At the r2SCAN level, ZrTaWC₃ in C2/m shows a cell volume (24 atoms) of 272.6 Å³ and a volume per atom of 11.36 Å³.
At the r2SCAN level, Pd₁₄CuBi in Amm2 shows a cell volume (Z = 2) of 489.6 Å³ and a volume per atom of 15.30 Å³.